Computed values

## CuZn2IrO6 in P21/c
r2SCAN+U results
highest spin moment in any atom-centred sphere: 0.95 μB
average spin splitting within 1 eV below the valence band maximum: 0.054 eV
splitting between spin-up and spin-down bands averaged over the bottom 1 eV of empty states: 0.055 eV
maximum spin polarisation of the current: 36 %

## Cr3MoSe8 in Pm
r2SCAN+rVV10 results
highest spin moment in any atom-centred sphere: 2.17 μB

## La2Y9Sc in P4/mmm
DFT-r2SCAN results
highest spin moment in any atom-centred sphere: 0.87 μB

## ordered NiPSe1.5S1.5 in P1
r2SCAN+rVV10 results
highest spin moment in any atom-centred sphere: 1.35 μB

## V3NiRh4 in Pmma
DFT-r2SCAN results
highest spin moment in any atom-centred sphere: 1.14 μB

## C10H14MnO9 in P-1
r2SCAN+rVV10 results
highest spin moment in any atom-centred sphere: 4.22 μB

## BaCoRhO6 in P1
r2SCAN+U results
highest spin moment in any atom-centred sphere: 1.05 μB

## NiPtAu2 in P4mm
DFT-r2SCAN results
highest spin moment in any atom-centred sphere: 0.95 μB